Compound; Symmetry; Functional; Lowest ω_opt(Γ) (< 0 if imaginary) [cm-1]
ordered Cs₀.₅K₀.₅MgSb₀.₂₅As₀.₇₅; No. 107; HSE06; 50.29